First-principles data

[r2SCAN] Ir5AgLa12O36 [No. 2]: unit cell volume (Z = 1) = 790.0 Å³, volume per atom = 14.63 Å³
[optB88-vdW] D022 Ni3V: unit cell volume (Z = 2) = 89.22 Å³
[PBEsol] Heusler InPd2Mn: unit cell volume (Z = 4) = 251.0 Å³
[HSE06] BiCoS [No. 31]: unit cell volume = 108.5 Å³, number of atoms in the cell = 6, volume per atom = 18.08 Å³
[r2SCAN] SnAl3Ag12 [No. 123]: unit cell volume (Z = 1) = 275.4 Å³, volume per atom = 17.21 Å³
[r2SCAN+rVV10] ordered Cs0.5K1.5AgSb [No. 6]: unit cell volume = 283.0 Å³, number of atoms in the cell = 8
[PBE+D3(BJ)] copper: unit cell volume (4 atoms) = 45.01 Å³
[PET-OMAD-S+D3(BJ) (machine-learned potential)] SrSeS [No. 63]: unit cell volume (12 atoms) = 294.6 Å³